DFT results

## beryllium lithium chloride (BeLi2Cl4) in I-42m, #121
HSE06 results
wavenumber of the lowest-lying optical phonon at the Brillouin zone centre (negative if imaginary): 75.91 cm^-1

## RbKAuAs in P21/m, on the lattice of RbKAgAs
PBEsol results
wavenumber of the lowest-lying optical phonon at the Brillouin zone centre (negative if imaginary): 44.72 cm^-1

## Ba2IrZnO6 in Fm-3m, +1% biaxial strain in the (001) plane
PET-OMat-S (machine-learned potential) results
remark: not the ground state
wavenumber of the lowest-lying optical phonon at the Brillouin zone centre (negative if imaginary): 84.82 cm^-1

## rocksalt CaO, +5.4% shear strain between [110] and [001]
r2SCAN+D4 results
wavenumber of the lowest-lying optical phonon at the Brillouin zone centre (negative if imaginary): 282.6 cm^-1
orientationally averaged electronic relative permittivity εr,∞: 3.533
n_avg (long-wavelength limit, mean over directions): 1.880
experiment: unstrained CaO (lime, cubic, Fm-3m): refractive index = 1.84 (at 589 nm); unstrained CaO (rock-salt, Fm-3m): electronic permittivity = 3.3

## CV2 in P-3m1, #164, +1.8% shear strain between [0001] and [1-100]
MACE-MPA-0 (machine-learned potential) results
wavenumber of the lowest-lying optical phonon at the Brillouin zone centre (negative if imaginary): 188.3 cm^-1

## AgCu8 in I4/mmm, +2.4% biaxial strain in the (001) plane
r2SCAN results
wavenumber of the lowest-lying optical phonon at the Brillouin zone centre (negative if imaginary): 66.11 cm^-1

## CaCu2Sn intermetallic in R-3m, #166, on the lattice of CaPd2Sn
PBEsol results
wavenumber of the lowest-lying optical phonon at the Brillouin zone centre (negative if imaginary): 38.57 cm^-1
ρph(300 K) in the ab plane: 16.65 uOhm cm
phonon-limited resistivity along the c axis at 300 K: 65.51 uOhm cm
electron-phonon interaction constant lambda: 0.359
300 K electron mean free path: 10.11 nm

## titanium chromium carbide (TiCrC2) in R3m, #160
vdW-DF3-opt2 results
wavenumber of the lowest-lying optical phonon at the Brillouin zone centre (negative if imaginary): 267.5 cm^-1

## Sc3ZrCu2 intermetallic in P4/mmm, #123, -1.2% biaxial strain in the (001) plane
r2SCAN results
wavenumber of the lowest-lying optical phonon at the Brillouin zone centre (negative if imaginary): 93.89 cm^-1

## cadmium zinc telluride (CdZn2Te3) in P3m1, #156
r2SCAN results
wavenumber of the lowest-lying optical phonon at the Brillouin zone centre (negative if imaginary): 31.46 cm^-1

## Sc3Hf2AlRh6 intermetallic in Immm, #71
PBEsol results
wavenumber of the lowest-lying optical phonon at the Brillouin zone centre (negative if imaginary): 87.02 cm^-1

## yttrium gallium hydride (YGaH6) in R-3m, #166
vdW-DF2 results
wavenumber of the lowest-lying optical phonon at the Brillouin zone centre (negative if imaginary): -718.1 cm^-1

## Cs2KZrOCl5 in I4mm, #107
SevenNet-l3i5 (machine-learned potential) results
wavenumber of the lowest-lying optical phonon at the Brillouin zone centre (negative if imaginary): -46.09 cm^-1

## ordered W0.5Mo0.5Se2 in R3m, #160
rVV10 results
wavenumber of the lowest-lying optical phonon at the Brillouin zone centre (negative if imaginary): 22.30 cm^-1

## La3In2Ga intermetallic in P-3m1, #164
PET-OMAD-S (machine-learned potential) results
wavenumber of the lowest-lying optical phonon at the Brillouin zone centre (negative if imaginary): 37.91 cm^-1

## Pb5CdSe3S3 in P4/mmm, #123
PBEsol results
wavenumber of the lowest-lying optical phonon at the Brillouin zone centre (negative if imaginary): 16.10 cm^-1

## Cs2HfF4I2 in I4/mmm, #139
PET-MAD-S 1.6 (machine-learned potential) results
wavenumber of the lowest-lying optical phonon at the Brillouin zone centre (negative if imaginary): -52.95 cm^-1

## Cd6HgSe3Te4 in R3m, #160
SevenNet-l3i5+D3(BJ) (machine-learned potential) results
wavenumber of the lowest-lying optical phonon at the Brillouin zone centre (negative if imaginary): 13.68 cm^-1

## molybdenum nitride (Mo2N) in R-3m, #166
PET-OMat-S (machine-learned potential) results
wavenumber of the lowest-lying optical phonon at the Brillouin zone centre (negative if imaginary): 159.0 cm^-1

## Ti6HfNb2In3 intermetallic in Cmmm, #65, +1.2% biaxial strain in the (001) plane
PET-OMat-S (machine-learned potential) results
wavenumber of the lowest-lying optical phonon at the Brillouin zone centre (negative if imaginary): 43.19 cm^-1

## RbICl2 in R-3m, #166
r2SCAN results
wavenumber of the lowest-lying optical phonon at the Brillouin zone centre (negative if imaginary): 35.96 cm^-1

## Cd7S2Se2Te3 in R3m, #160
r2SCAN results
wavenumber of the lowest-lying optical phonon at the Brillouin zone centre (negative if imaginary): 17.11 cm^-1

## In5P2As3 in I-4m2
GFN1-xTB (tight binding) results
wavenumber of the lowest-lying optical phonon at the Brillouin zone centre (negative if imaginary): 12.96 cm^-1

## La6LuScO2 in Fm-3m
MACE-MPA-0 (machine-learned potential) results
wavenumber of the lowest-lying optical phonon at the Brillouin zone centre (negative if imaginary): -25.40 cm^-1